Calculations on TmCuW2O8 (space group P2/c) with HSE (remark: 4f levels left out) yield a calculated minimum vertical gap between the valence and conduction bands of 2.26 eV, a calculated band gap with SOC of 2.03 eV and a calculated minimum direct band gap with spin-orbit coupling of 2.20 eV.

With HSE, we obtain for Cs2Co2O5 (space group Cmcm) a calculated minimum vertical gap between the valence and conduction bands of 2.92 eV.

With HSE, we obtain for BeSO4·4H2O (space group I-4c2) a calculated minimum vertical gap between the valence and conduction bands of 7.54 eV and a calculated band gap with SOC of 7.41 eV.

Calculations on Be2NiMnAl2O8 (space group P21/c) with r²SCAN+U yield a calculated minimum vertical gap between the valence and conduction bands of 2.28 eV.

With HSE, we obtain for CuMgGe2O6 (space group C2/c) a calculated minimum vertical gap between the valence and conduction bands of 3.58 eV.

Calculations on C15H24CrN3 (space group R3) with HSE yield a calculated minimum vertical gap between the valence and conduction bands of 5.20 eV.

Calculations on Ba2PdO2F2 (space group I4/mmm) with HSE yield a calculated minimum vertical gap between the valence and conduction bands of 1.66 eV.

Calculations on Pr6Si4S17 (space group P-1) with r²SCAN (remark: 4f levels left out) yield a calculated minimum vertical gap between the valence and conduction bands of 2.88 eV.